DFT results

Task: estimate the PET-OMAD-S (machine-learned potential) result for nickeline (nickel monoarsenide) (at 2 gigapascals).
Answer: Voigt–Reuss–Hill shear modulus 44.20 GPa, polycrystalline Young's modulus (Hill) 120.8 GPa, single-crystal elastic constant C11 198.8 GPa, single-crystal elastic constant C12 135.6 GPa, single-crystal elastic constant C13 116.7 GPa and single-crystal elastic constant C33 222.1 GPa

Task: estimate the PBEsol result for γ-copper monobromide [F-43m, no. 216].
Answer: Voigt–Reuss–Hill shear modulus 12.29 GPa, polycrystalline Young's modulus (Hill) 34.30 GPa, single-crystal elastic constant C11 63.26 GPa, single-crystal elastic constant C12 50.05 GPa, single-crystal elastic constant C44 18.62 GPa and polycrystalline Poisson's ratio ν (Hill average) 0.395
When CuBr (F-43m) is measured, the C11 is 43.5 GPa, the C12 is 34.9 GPa and the C44 is 14.7 GPa.

Q: What does PBEsol give for AgGaTe2 [I-42d]?
A: The Voigt–Reuss–Hill shear modulus is 18.15 GPa, the polycrystalline Young's modulus (Hill) is 48.48 GPa, the single-crystal elastic constant C11 is 65.69 GPa, the single-crystal elastic constant C12 is 41.57 GPa and the single-crystal elastic constant C13 is 41.44 GPa.

Q: What does EAM (force field) give for NiWMoAl [F-43m, no. 216]?
A: The Voigt–Reuss–Hill shear modulus is 42.97 GPa, the polycrystalline Young's modulus (Hill) is 117.3 GPa, the single-crystal elastic constant C11 is 175.0 GPa, the single-crystal elastic constant C12 is 128.8 GPa, the single-crystal elastic constant C44 is 65.02 GPa and the polycrystalline Poisson's ratio ν (Hill average) is 0.364.

Task: estimate the PBEsol result for Al4SbP3 [P-43m, no. 215].
Answer: Voigt–Reuss–Hill shear modulus 40.51 GPa, polycrystalline Young's modulus (Hill) 103.2 GPa, highest phonon frequency at q = 0 for the cell used in the calculation 404.9 1/cm, mixing enthalpy with respect to F-43m AlSb and F-43m AlP 57.70 meV/atom, polycrystalline Poisson's ratio ν (Hill average) 0.274 and calculated Vickers hardness (empirical relation) 6.116 GPa

Task: estimate the MACE-MPA-0 (machine-learned potential) result for In2ScN3 [P-3m1, no. 164].
Answer: Voigt–Reuss–Hill shear modulus 94.07 GPa, polycrystalline Young's modulus (Hill) 236.6 GPa, single-crystal elastic constant C11 311.1 GPa, single-crystal elastic constant C12 106.6 GPa, single-crystal elastic constant C13 77.60 GPa and single-crystal elastic constant C33 319.3 GPa

Q: What does PET-OMAD-S (machine-learned potential) give for In4P3As [P-4m2, no. 115]?
A: The Voigt–Reuss–Hill shear modulus is 29.83 GPa, the polycrystalline Young's modulus (Hill) is 77.18 GPa, the single-crystal elastic constant C11 is 109.2 GPa, the single-crystal elastic constant C12 is 28.96 GPa, the single-crystal elastic constant C13 is 49.44 GPa and the single-crystal elastic constant C33 is 86.81 GPa.

Q: What does r²SCAN give for BeWO4 [F-43m]?
A: The Voigt–Reuss–Hill shear modulus is 29.93 GPa, the polycrystalline Young's modulus (Hill) is 80.65 GPa, the polycrystalline Poisson's ratio ν (Hill average) is 0.347, the polycrystalline longitudinal sound velocity is 6.000 km s⁻¹ and the v_t (polycrystal) is 2.904 km s⁻¹.